Calculated properties

[AM05] Sr4SbBiO (I4mm), in the unit cell of Ba4SbBiO: calculated direct band gap = 0.658 eV
[DFT (r2SCAN)] tantalum cobalt silicide (TaCoSi) (P21/m): volume-normalised absorption cross-section of a small spherical particle in water over 400–700 nm = 12 μm²/μm³, volume-normalised absorption cross-section of a small spherical particle in water over 700–1350 nm = 3.2 μm²/μm³
[DFT (PBEsol)] L21 Co2FeGa: majority-spin plasma energy = 5.3 eV, majority-spin DOS at EF = 0.21 per eV per atom, EPC constant λ (majority spin) = 0.16, electron–phonon transport coupling constant λtr for majority-spin carriers = 0.17, Drude plasma energy ħω_p in the minority-spin channel = 0.60 eV, minority-spin DOS at EF = 0.053 per eV per atom
[RS-DDH] Zn2HfSiO6 (R3): calculated bandgap = 6.03 eV
[hybrid DFT (HSE06)] Fe3Pd4Si (I4/mmm) (remark: not the ground state): largest local magnetic moment (spin contribution) = 3.608 Bohr magnetons
[r²SCAN+rVV10] thallium silver neptunium chloride (Tl2AgNpCl8) (P2/m): cell volume per atom = 30.0 Å3/atom
[r²SCAN shifted to the HSE06 gap] CaRu(BO3)2 (R-3): calculated absorption onset relative to the band gap = 0.08 eV, α_dir(589 nm) = 0.00 per μm, maximum theoretical PV efficiency for a 0.5-micrometer-thick absorber (direct absorption only) = 13.2 %
[hybrid DFT (HSE06)] amorphous Ga2O3, P on O's site (remark: this method failed its lab check; a learned potential made the glass): SD of the (+1/0) level above EV over sites = 0.49 eV, SD of the (0/-1) level above EV over sites = 0.21 eV, SD of the (+1/-1) level above EV over sites = 0.32 eV
[DFT (r2SCAN)] 6H-ZnSe: average self-force constant of Zn = 99 N/m, average self-force constant of Se = 140 N/m
[DFT (r2SCAN)] ScMg8 intermetallic (I4/mmm): L* = 91, a* coordinate in CIELAB color space = 0.00, yellowness (b*) = 0.00, CIELAB chroma C* = 0.00
[DFT (r2SCAN)] CaLaIn intermetallic (P63/mmc), (11-24) face: work function Φ = 3.05 eV
[DFT (r2SCAN)] calcium nickel ruthenium boride (CaNiRuB2) (I-4m2): R(450 nm) = 37 %, R(550 nm) = 44 %, R(633 nm) = 46 %, R(650 nm) = 46 %
[r²SCAN+rVV10] C10H18Al2N2O12 (C2): Vzz at the N nucleus = -8.63 ×10²¹ V/m², ηQ(N) = 0.06, size of the N NMR quadrupolar coupling CQ = 4.27 MHz, highest nuclear quadrupole resonance frequency of nitrogen = 3.26 MHz, Vzz at the Al nucleus = 1.30 ×10²¹ V/m², ηQ(Al) = 0.55
[DFT (r2SCAN)] strontium magnesium silicide (Sr11Mg2Si10) (C2/m), neutral Sr monovacancy, 2a position, fractional coordinates 0, 0, 0, strontium-rich environment: E_f = 1.42 eV
[DFT (r2SCAN)] Sr3PdIn3Sn2 (P-62m): size of the Pd NMR quadrupolar coupling CQ = 18.6 MHz, highest nuclear quadrupole resonance frequency of palladium = 5.57 MHz, Vzz at the In nucleus = -8.59 ×10²¹ V/m², ηQ(In) = 0.02, size of the In NMR quadrupolar coupling CQ = 160 MHz, highest nuclear quadrupole resonance frequency of indium = 26.7 MHz
[SevenNet-0 (machine-learned potential)] LaLuRu2O6 (R3) (remark: doubtful: it relaxed to a cell whose proportions differ from the given one's by over 8%): cell volume per atom = 13.0 Å3/atom